Calculated properties

- ZrGe0.5Si0.5 [Pnma], random alloy: r2SCAN meta-GGA volume 18.2 Å³/atom
- orthorhombic Sc2Mo3O12, interstitial scandium (Sc_{i}): r2SCAN with HSE06 band edges (remark: further charges may be stable) transition level above valence band (+3/+2) 3.38 eV, transition level below conduction band (+3/+2) 1.76 eV, transition level above valence band (+2/+1) 4.36 eV, transition level below conduction band (+2/+1) 0.78 eV, transition level above valence band (+1/0) 4.58 eV, transition level below conduction band (+1/0) 0.56 eV
- tetragonal PrB2C2 [#127]: r2SCAN meta-GGA absorption of a small sphere in water (400 to 700 nm) 21 μm²/μm³, absorption of a small sphere in water (700 to 1350 nm) 19 μm²/μm³
- Cs2W3O9(TeO3) [P63]: at 0 K, r2SCAN+rVV10 largest clamped Pockels coefficient r 11.21 pm/V, largest clamped n³r 82.7 pm/V, clamped n³r over the permittivity along the field in the best direction 8.08 pm/V
- rutile SnO2, ruthenium-for-tin substitution (Ru_{Sn}): HSE06 hybrid DFT (remark: further charges may be stable) transition level above valence band (+1/0) 1.27 eV, transition level below conduction band (+1/0) 1.57 eV
- monoclinic CaAsS3 [#14]: r2SCAN meta-GGA electron mass (at 22° from the normal to the bc plane) 1.0 m_e, electron mass (along b) 2.7 m_e, electron mass (at 2° from [10−1]) 7.7 m_e
- cubic ScRh3 [#221], (311) face, d_slab = 5.8 Å: DFT (PBEsol) work function 4.12 eV
- rhombohedral Sc6SeO12 [#148]: DD-RSH-CAM with spin-orbit coupling theoretical band gap 5.81 eV